{"formula": "ScAlN2", "sg": "#115", "case": "at 2 gigapascals", "xc": "MS0", "volume [Å3/atom]": 12.3}
{"formula": "Ti3V3MoNi", "sg": "#148", "xc": "GGA-PBEsol", "B0 [GPa]": 172}
{"formula": "La2PtAg", "sg": "#11", "xc": "r²SCAN", "wavelength of the reflectance dip [nm]": 400, "dip reflectance [%]": 34}
{"formula": "Y6PdSi2", "sg": "#189", "xc": "r²SCAN", "CIELAB lightness": 71, "CIELAB a*": 0.00, "b*": -3, "C*": 3}
{"formula": "AgIn(SeO4)2", "sg": "R-3", "xc": "r²SCAN", "B0 [GPa]": 43}
{"formula": "Sc2RuPt", "sg": "#123", "xc": "r²SCAN", "ρλ along the worst axis [×10⁻¹⁶ Ω m²]": 22.3}
{"formula": "CaNiAs", "sg": "#187", "xc": "r²SCAN", "Fermi-level DOS projected onto Ca 3d orbitals (per eV per Ca atom)": 0.22, "Fermi-level DOS projected onto Ni 3d orbitals (per eV per Ni atom)": 0.84, "Fermi-level DOS projected onto As 4s orbitals (per eV per As atom)": 0.018, "Fermi-level DOS projected onto As 4p orbitals (per eV per As atom)": 0.50}
{"formula": "Cu3NiBr8", "sg": "C2/m", "xc": "r2SCAN+U+rVV10", "zz component of the Ni electric-field-gradient tensor in its principal axis system [×10²¹ V/m²]": 7.54, "(Vxx − Vyy)/Vzz at the Ni site": 0.06, "magnitude of the Ni quadrupole coupling constant [MHz]": 29.5, "maximum nickel nuclear quadrupole resonance (NQR) frequency [MHz]": 14.8}
{"formula": "Cd5SeTe4", "sg": "I-4", "xc": "PET-OMAD-S (machine-learned potential)", "lowest ω_opt(Γ) (< 0 if imaginary) [cm^-1]": 40.24, "orientation-averaged phonon thermal conductivity at 300 K [W/(m K)]": 4.600, "lattice thermal conductivity perpendicular to the c axis at 300 K [W/(m K)]": 4.621, "lattice thermal conductivity in the c direction at 300 K [W/(m K)]": 4.559, "Tr(κL)/3 at 300 K with zero isotopic mass variance [W/(m K)]": 4.653}
{"formula": "La6Sn2BiTe3", "sg": "C2/m", "xc": "r2SCAN+rVV10", "ρλ along the worst axis [×10⁻¹⁶ Ω m²]": 57.2}
{"formula": "C14H10CuN2O8", "sg": "#2", "xc": "r2SCAN+rVV10", "magnitude of the Cu quadrupole coupling constant [MHz]": 35.8, "maximum copper nuclear quadrupole resonance (NQR) frequency [MHz]": 18.4}
{"formula": "Ti4Rh5In", "sg": "P4/mmm", "xc": "r²SCAN", "Fermi-level DOS projected onto Ti 3d orbitals (per eV per Ti atom)": 1.46, "Fermi-level DOS projected onto Rh 4d orbitals (per eV per Rh atom)": 0.59, "Fermi-level DOS projected onto In 5s orbitals (per eV per In atom)": 0.038, "Fermi-level DOS projected onto In 5p orbitals (per eV per In atom)": 0.18}
{"formula": "YScSb", "sg": "#139", "xc": "GGA-PBEsol", "E_form [eV per atom]": -0.91}
{"formula": "SrPdGe", "sg": "#109", "xc": "r²SCAN", "nearest-neighbour Pd–Ge distance [Å]": 2.45, "nearest-neighbour Sr–Pd distance [Å]": 3.21}
{"formula": "HgP2", "sg": "P21/c", "xc": "r²SCAN", "energy separation between the two highest valence bands [eV]": 0.23}
{"formula": "PbBiPuO6", "sg": "#163", "xc": "r2SCAN+U", "volume [Å3/atom]": 16.4}
{"formula": "rubidium bromate (RbBrO3)", "sg": "#160", "xc": "r²SCAN", "electron effective mass m* [m0]": 0.88}
{"formula": "GaRhS3", "sg": "Pnma", "case": "at 600 K", "xc": "r²SCAN", "κL along a [W/(m K)]": 4.5, "b-direction phonon thermal conductivity kph [W/(m K)]": 20, "c-axis lattice thermal conductivity [W/(m K)]": 5.0}
{"formula": "NaHoS2", "sg": "#166", "xc": "r²SCAN", "avg. on-site spring constant k of Na [N/m]": 33, "avg. on-site spring constant k of Ho [N/m]": 144, "avg. on-site spring constant k of S [N/m]": 104}
{"formula": "C8H8Br4", "sg": "#14", "xc": "r2SCAN+rVV10 shifted to the HSE06 gap", "refractive index extrapolated to infinite wavelength": 1.83, "optical permittivity ε_opt": 3.36, "refractive index at a wavelength of 589 nm": 1.87, "zero-frequency electronic birefringence Δn(0)": 0.169, "birefringence value (Δn) at λ = 589 nm": 0.191, "Abbe number Vd": 29}
{"formula": "SrLaMnNbO6", "sg": "#7", "xc": "r2SCAN+U and HSE06", "strongest infrared line wavenumber [cm^-1]": 329, "infrared intensity IIR of the strongest IR-active phonon [km/mol]": 1250, "total IR intensity [km/mol]": 11288, "maximum polar-mode LO frequency ωLO [cm^-1]": 734}
{"formula": "Sr2AsI", "sg": "#166", "xc": "HSE", "computed minimum vertical gap between the valence and conduction bands [eV]": 2.27, "computed electronic band gap Eg with SOC included [eV]": 2.01, "computed smallest direct gap including spin–orbit coupling (SOC) [eV]": 2.24}
{"formula": "Ba5LaSi6", "sg": "Pnma", "xc": "r²SCAN", "zz component of the La electric-field-gradient tensor in its principal axis system [×10²¹ V/m²]": -8.99, "(Vxx − Vyy)/Vzz at the La site": 0.10, "magnitude of the La quadrupole coupling constant [MHz]": 44.8, "maximum lanthanum nuclear quadrupole resonance (NQR) frequency [MHz]": 9.59}
{"formula": "InGa6As5Sb2", "sg": "#44", "case": "at 1.5 gigapascals", "xc": "GGA-PBEsol", "lowest ω_opt(Γ) (< 0 if imaginary) [cm^-1]": 28.79}